r2SCAN predicts that Cs₂Co₃Se₄ in Ibam has a volume of the conventional unit cell (36 atoms) of 999.0 Å³. r2SCAN+D3(BJ) predicts that mercurous fluoride in P6₃mc has a volume of the conventional unit cell of 68.58 Å³ and a number of atoms in the cell of 4. r2SCAN predicts that Mn₂FeZnC in P4/mmm has a volume of the conventional unit cell (Z = 1) of 59.75 Å³ and a volume per atom of 11.95 Å³. r2SCAN+rVV10 gives KLuBeSe₃ in Cmcm a volume of the conventional unit cell (24 atoms) of 596.2 Å³. r2SCAN+rVV10 gives GaCrGeS₅ in P1̄ a volume of the conventional unit cell of 664.0 Å³, a number of atoms in the cell of 32 and a volume per atom of 20.75 Å³. r2SCAN gives cobalt metagermanate in R3̄ a volume of the conventional unit cell (hexagonal axes) of 294.6 Å³ and a number of formula units Z of 6. r2SCAN+rVV10 predicts that Na2HgPb in Cmcm has a volume of the conventional unit cell of 446.6 Å³ and a number of atoms in the cell of 16. r2SCAN+rVV10 gives LaMg2P2 in P-3m1 a volume of the conventional unit cell (Z = 1) of 110.8 Å³. r2SCAN gives CaCoGa₃ in C2/m a volume of the conventional unit cell (Z = 4) of 351.4 Å³. r2SCAN+rVV10 gives Hf₃NbS₈ in P3̄m1 a volume of the conventional unit cell of 258.7 Å³ and a number of formula units Z of 1. GFN1-xTB (tight binding) gives Ga₂AlP₂As in I4̄m2 a volume of the conventional unit cell (12 atoms) of 269.5 Å³. r2SCAN+rVV10 gives Ti₂ZnNi₃Al₂ in P4̄m2 a volume of the conventional unit cell (8 atoms) of 102.9 Å³. PET-OMat-S (machine-learned potential) gives Y2Fe4SnSi3 in Amm2 a volume of the conventional unit cell of 323.4 Å³, a number of formula units Z of 2 and a volume per atom of 16.17 Å³. PBEsol gives TaVCN in P3m1 a volume of the conventional unit cell (Z = 1) of 39.49 Å³. r2SCAN+rVV10 gives Ba2SiSe4 in P21/m a volume of the conventional unit cell of 419.7 Å³, a number of atoms in the cell of 14 and a volume per atom of 29.98 Å³. HSE06 predicts that CrIn in Fd3̄m has a volume of the conventional unit cell of 319.0 Å³ and a number of formula units Z of 8. SevenNet-0 (machine-learned potential) gives Cu₂Mn₂AsSb in P2₁/m a volume of the conventional unit cell of 190.5 Å³ and a number of formula units Z of 2. r2SCAN+rVV10 predicts that TiS in Pmmn has a volume of the conventional unit cell of 234.9 Å³ and a number of atoms in the cell of 16. r2SCAN gives BaPd₄SnAs₂ in P4/mmm a volume of the conventional unit cell (Z = 1) of 163.8 Å³. r2SCAN predicts that H4NiO2Br2 in C2/m has a volume of the conventional unit cell (Z = 2) of 268.2 Å³ and a volume per atom of 14.90 Å³. r2SCAN predicts that BaPr₂Sc₂O₇ in P4₂/mnm has a volume of the conventional unit cell of 693.1 Å³, a number of formula units Z of 4 and a volume per atom of 14.44 Å³. r2SCAN predicts that Ba3Mg2Cu2P4 in P-3m1 has a volume of the conventional unit cell of 265.3 Å³, a number of formula units Z of 1 and a volume per atom of 24.12 Å³. r2SCAN gives Ga₂HfTaN₅ in Pca2₁ a volume of the conventional unit cell of 869.8 Å³ and a number of atoms in the cell of 72. r2SCAN gives Y₃Sc₂Rh₃ in Cmcm a volume of the conventional unit cell of 708.2 Å³ and a number of formula units Z of 4. r2SCAN predicts that ScTiN₂ in R3̄m has a volume of the conventional unit cell (hexagonal axes) of 123.5 Å³ and a number of atoms in the cell of 12. r2SCAN gives Ba₅LaIr₄O₁₈ in P1 a volume of the conventional unit cell (28 atoms) of 401.5 Å³ and a volume per atom of 14.34 Å³. PET-OMAD-S (machine-learned potential) predicts that L10 PtZn has a volume of the conventional unit cell (2 atoms) of 27.88 Å³ and a volume per atom of 13.94 Å³. r2SCAN predicts that NbTa₂C₂ in R3̄m has a volume of the conventional unit cell (hexagonal axes, Z = 3) of 192.0 Å³ and a volume per atom of 12.80 Å³. r2SCAN predicts that Cu₈Ti₁₅WO₄₀ in P1 has a volume of the conventional unit cell of 682.9 Å³ and a number of formula units Z of 1. r2SCANh gives NaBiO₂ in C2/c a volume of the conventional unit cell (16 atoms) of 247.7 Å³. MS-B86bl predicts that NbPd₂Pt in P4/mmm has a volume of the conventional unit cell of 61.07 Å³, a number of formula units Z of 1 and a volume per atom of 15.27 Å³. TM predicts that Sc₃Pd₂Zn₃Si in P6̄2m has a volume of the conventional unit cell (Z = 1) of 150.2 Å³ and a volume per atom of 16.69 Å³.